We ran r2SCAN on Cs2CoF6 (Fm-3m) and found that its heat of formation is -2.58 eV per atom. We ran HSE06 on CaThSbAs (R3m) and found that its heat of formation is -1.34 eV per atom. When Cs2TeF6 (P-3m1) is calculated with PBE, the heat of formation is -2.48 eV per atom. When V₂Cu₃Li₃Se₈ (R3m, rhombohedral) is calculated with r2SCAN, the heat of formation is -0.83 eV per atom. We ran PBE on CoP₂O₆ (I4₁22, tetragonal) and found that its heat of formation is -1.78 eV per atom. When FeBa₃S₅ (I4/mcm, tetragonal) is calculated with r2SCAN+rVV10, the heat of formation is -1.79 eV per atom. We ran r2SCAN on CaLaIn2 (I4/mmm) and found that its heat of formation is -0.61 eV per atom. We ran r2SCAN+rVV10 on CaSiH (R3̄m, rhombohedral) and found that its heat of formation is -0.54 eV per atom. When MoFeBa₂O₆ (P6₃mc, hexagonal) is calculated with r2SCAN, the heat of formation is -2.54 eV per atom. We ran r2SCAN+U on CoMnTe₂O₆ (Pmc2₁, orthorhombic) and found that its heat of formation is -1.37 eV per atom. We ran r2SCAN on TaSbO4 (C2/c) and found that its heat of formation is -2.42 eV per atom. We ran PBEsol on GaBP2 (P-4m2) and found that its heat of formation is -0.20 eV per atom. When Nb₂Fe₃Ni₃O₁₂ (P1, triclinic) is calculated with r2SCAN, the heat of formation is -1.91 eV per atom. We ran r2SCAN on KAlSi (P4/nmm) and found that its heat of formation is -0.15 eV per atom. When Zn₃Lu₂KGe₃ (P6̄m2, hexagonal) is calculated with r2SCAN, the heat of formation is -0.48 eV per atom. When Ni₃Mg₅Li₂O₁₀ (P1̄, triclinic) is calculated with r2SCAN, the heat of formation is -2.21 eV per atom.